Simulation summary

r²SCAN+rVV10 predicts that CaPbS2 (R-3m) has a cell volume V (hexagonal axes) of 296.3 Å³ and a number of atoms in the cell of 12.

LDA gives zinc-blende AlAs (F-43m) a cell volume of 179.0 Å³ and a number of formula units Z of 4.

rev-vdW-DF2 predicts that SnGeSSe (Pmc21) has a volume of the unit cell of 194.0 Å³, a number of formula units Z of 2 and a volume per atom of 24.25 Å³.

PET-OMAD-S (machine-learned potential) predicts that W$_4$Mo$_2$Ir$_3$Ag$_3$ (Pm, #6) has a conventional cell volume of 181.7 Å³ and a number of atoms in the cell of 12.

PET-MAD-S 1.6+D3(BJ) (machine-learned potential) gives InGa3TeSe2S (Pm) a volume of the unit cell of 421.2 Å³ and a number of formula units Z of 2.

r2SCAN predicts that In$_2$GaAl$_2$As$_5$ (R3m, #160) has a volume of the conventional unit cell (hexagonal axes) of 750.7 Å³, a number of atoms in the cell of 30 and a volume per atom of 25.02 Å³.

r²SCAN+rVV10 predicts that CsPuP$_2$S$_7$ (P2$_1$/c, #14) has a unit cell volume (44 atoms) of 1143 Å³ and a volume per atom of 25.97 Å³.

SevenNet-l3i5 (machine-learned potential) predicts that CsBH2F2 (Imm2) has a conventional cell volume (12 atoms) of 221.8 Å³.

PBE predicts that Nb2RuPdSn2 (I-42d) has a unit cell volume (Z = 4) of 483.6 Å³.

r2SCAN gives KW$_2$SbO$_8$ (P$\bar{1}$, #2) a cell volume V of 368.9 Å³ and a number of formula units Z of 2.

PBE gives InGaPAs (P3m1) a conventional cell volume (4 atoms) of 101.4 Å³ and a volume per atom of 25.34 Å³.

PBEsol gives Sc6ZnBi2 (P-62m) a volume of the conventional unit cell (Z = 1) of 204.4 Å³.

r2SCAN predicts that Zr$_2$N$_2$S (P6$_3$/mmc, #194) has a cell volume (10 atoms) of 145.8 Å³.

r²SCANh predicts that Zn$_{12}$GeSi$_5$O$_{24}$ (P1, #1) has a conventional cell volume of 524.2 Å³, a number of formula units Z of 1 and a volume per atom of 12.48 Å³.

r²SCAN+rVV10 predicts that Na$_4$AlNH$_4$ (P4/mmm, #123) has a unit cell volume (10 atoms) of 143.4 Å³.

r2SCAN predicts that Li$_3$PaS$_4$ (P2/c, #13) has a unit cell volume of 310.6 Å³ and a number of atoms in the cell of 16.

LDA gives HfMnIrGe (F-43m) a volume of the unit cell of 225.6 Å³ and a number of formula units Z of 4.

PBEsol+D3 predicts that Al$_2$SeS (P6$_3$mc, #186) has a unit-cell volume of 181.8 Å³ and a number of formula units Z of 2.

HSE06 predicts that La$_6$Sn$_3$N$_2$ (I4/mmm, #139) has a unit-cell volume (Z = 2) of 656.5 Å³.

LAK gives pyrite-type platinum dibismuthide a unit-cell volume (12 atoms) of 334.3 Å³ and a volume per atom of 27.86 Å³.

r²SCAN+rVV10 predicts that Sr4HfSb4 (P-43n) has a unit-cell volume (72 atoms) of 2638 Å³.

ωB97X predicts that CsKZnSiTe4 (I222) has a volume of the unit cell of 578.7 Å³, a number of atoms in the cell of 16 and a volume per atom of 36.17 Å³.

r2SCAN gives ZnPdF$_6$ (R$\bar{3}$, #148) a volume of the conventional unit cell (hexagonal axes, Z = 3) of 289.9 Å³.

r²SCAN+U predicts that Li$_8$FeO$_6$ (P$\bar{1}$, #2) has a unit cell volume of 122.4 Å³ and a number of atoms in the cell of 15.

HSE06 gives ScCr$_5$ (C2/m, #12) a unit cell volume (12 atoms) of 150.3 Å³.

AM05 predicts that NbWPt$_2$ (Pmmm, #47) has a unit cell volume (4 atoms) of 61.37 Å³.

SevenNet-0 (machine-learned potential) predicts that VWSi$_4$ (C2/m, #12) has a unit cell volume of 159.6 Å³ and a number of formula units Z of 2.

PBE gives LiGaF4 (R-3m) a unit cell volume (hexagonal axes, 18 atoms) of 189.8 Å³ and a volume per atom of 10.55 Å³.

r2SCAN gives In$_3$AlSbAs$_3$ (Amm2, #38) a conventional cell volume of 457.9 Å³ and a number of atoms in the cell of 16.

rVV10 predicts that MgInAlTe$_4$ (I$\bar{4}$, #82) has a cell volume of 485.5 Å³ and a number of formula units Z of 2.

r²SCAN+D3(BJ) predicts that AsAl4B3N8 (P3m1) has a unit cell volume of 208.9 Å³ and a number of formula units Z of 1.

MS2 gives Sn2GeSi2 (R-3m) a unit cell volume (hexagonal axes, 30 atoms) of 776.8 Å³.